Computed values

trigonal PbCd₇Cl₁₂F₆ (space group P312), (0001) surface by r²SCAN+rVV10 => surface ionisation energy I at the semilocal level 8.37 eV, CBM depth below vacuum (semi-local functional) 6.08 eV
triclinic Ga₂O(PO₄) (space group P1̄) by r²SCAN => elastic stiffness C24 22.9 GPa, elastic stiffness C25 2.4 GPa, elastic stiffness C26 49.6 GPa, elastic stiffness C34 34.9 GPa, elastic stiffness C35 15.8 GPa, elastic stiffness C36 22.4 GPa